First-principles data

compound & space group & method & magnetic moment per formula unit [μB] \\
\hline
trigonal Zn(BrO$_{3}$)$_{2}$ & P3, no. 143 & r2SCAN+rVV10 & 0.00 \\
orthorhombic yttrium monocarbide & Pnma, no. 62 & r2SCAN & 0.00 \\
orthorhombic Li$_{2}$EuNb$_{2}$O$_{7}$ & Cmcm, no. 63 & PBE+U & 0.00 \\
B2 ruthenium monosilicide & - & PBEsol & 0.00 \\